{"compound": "Fm-3m Al(100) on P213 CoSi(100)", "method": "r2SCAN+rVV10", "work of separation (WoS) [J m⁻²]": 2.73, "closest atomic contact across the interface [angstrom]": 2.28, "work function difference (Al minus CoSi) [eV]": -0.35}
{"compound": "chalcopyrite MgGeP₂", "system": "substitutional bismuth on the magnesium site (Bi_Mg), site fraction 1/10", "method": "mBEEF", "remark": "doubtful: it includes the strain energy of another functional's geometry", "ΔE_sub [eV]": 3.7}